Computed values

formula & space group & method & result \\
\hline
Li$_3$PSe$_4$ & Pmn2$_1$ & HSE06 hybrid DFT & cell volume (16 atoms) 371.0 Å³ \\
Ag$_5$Bi$_2$Br$_{12}$ & P$\bar{1}$ & r²SCAN+rVV10 & cell volume 550.4 Å³; number of atoms in the cell 19 \\
SrBeAsH & P3m1 & r2SCAN meta-GGA & cell volume 65.36 Å³; number of formula units Z 1 \\
CaMgC$_3$ & P2$_1$/m & r²SCAN+rVV10 & cell volume (Z = 2) 127.4 Å³ \\
Ni$_6$U$_2$O$_{11}$ & I4/mmm & r²SCAN+U & cell volume (Z = 2) 467.0 Å³; volume per atom 12.29 Å³ \\
Li$_3$Ga$_2$AlS$_3$O$_3$ & P1 & DFT (PBEsol) & cell volume (12 atoms) 154.9 Å³; volume per atom 12.91 Å³ \\
Sr4Ru2CoNiSi4 & I-42m & r2SCAN meta-GGA & cell volume 579.5 Å³; number of atoms in the cell 24 \\
InScAl$_2$N$_4$ & P3m1 & r2SCAN meta-GGA & cell volume 101.2 Å³; number of formula units Z 1 \\
MgRhZn & I4mm & PET-OMAD-S (machine-learned potential) & cell volume (6 atoms) 88.12 Å³ \\
KRh(PO$_4$)$_2$ & C2/m & r2SCAN meta-GGA & cell volume 327.4 Å³; number of atoms in the cell 24 \\
CaO & - & revPBE+D3(BJ) & cell volume (Z = 4) 110.8 Å³ \\
ZnSiN$_2$ & P$\bar{6}$m2 & optB88-vdW & cell volume (Z = 1) 47.73 Å³ \\
CaZnAl$_4$ & F$\bar{4}$3m & revTPSS & cell volume 459.6 Å³; number of atoms in the cell 24 \\
ZrIr$_2$Ga & P4/mmm & r2SCAN meta-GGA & cell volume 63.20 Å³; number of atoms in the cell 4 \\
AuSc$_7$Mo$_{12}$O$_{48}$ & P1 & r2SCAN meta-GGA & cell volume (Z = 1) 1225 Å³ \\
La$_3$HfSb$_5$ & P6$_3$/mcm & r²SCAN+rVV10 & cell volume 509.6 Å³; number of formula units Z 2 \\
Na$_2$Lu$_3$(TeO$_3$)$_4$I$_3$ & P2/c & r2SCAN meta-GGA & cell volume 852.0 Å³; number of atoms in the cell 48 \\
LiSb$_3$O$_4$Br$_2$ & Amm2 & r2SCAN meta-GGA & cell volume (Z = 2) 352.6 Å³ \\
InTe & C2/m & r²SCAN+rVV10 & cell volume (24 atoms) 852.7 Å³; volume per atom 35.53 Å³ \\
TiO2 & P3121 & rigid-ion Morse (force field) & cell volume 172.7 Å³; number of formula units Z 3; volume per atom 19.19 Å³ \\
Re$_4$OsC & Pmm2 & r2SCAN meta-GGA & cell volume 156.1 Å³; number of formula units Z 2; volume per atom 13.01 Å³ \\
SnTe$_2$ & P$\bar{3}$m1 & DFT (PBEsol) & cell volume 90.44 Å³; number of formula units Z 1 \\
Y2Si2O7 & Pnma & r2SCAN meta-GGA & cell volume (44 atoms) 561.4 Å³; volume per atom 12.76 Å³ \\
BaGeN$_2$ & P4/nmm & r2SCAN meta-GGA & cell volume (8 atoms) 123.7 Å³ \\
ZrGa$_{12}$ & Fm$\bar{3}$m & HSE06 hybrid DFT & cell volume (52 atoms) 1167 Å³; volume per atom 22.43 Å³ \\
Li2MgNiO4 & P2/c & r2SCAN meta-GGA & cell volume 134.2 Å³; number of formula units Z 2 \\
Ga$_4$PSb$_3$ & Pmm2 & DFT (PBE) & cell volume 220.0 Å³; number of formula units Z 1 \\
Cs2Cu2SnSe4 & C222 & HSE06 hybrid DFT & cell volume 545.8 Å³; number of formula units Z 2 \\
TiAlSi & P-62m & SG4 & cell volume 133.1 Å³; number of atoms in the cell 9 \\
InPO$_4$ & I$\bar{4}$ & B1WC & cell volume (Z = 2) 213.0 Å³ \\
cubic KCdF$_3$ & - & AM05 & cell volume 86.52 Å³; number of formula units Z 1; volume per atom 17.30 Å³ \\
LuVN$_2$F$_2$ & P$\bar{4}$m2 & DFT (PBE) & cell volume (6 atoms) 69.92 Å³; volume per atom 11.65 Å³ \\